Simulation summary

[PET-OMat-S (machine-learned potential)] Hg6SSe5 (space group P3m1): unit cell volume (Z = 1) = 362.3 Å³
[BEEF-vdW] GaNiSrGe2 (space group I4mm): unit cell volume = 199.8 Å³, number of atoms in the cell = 10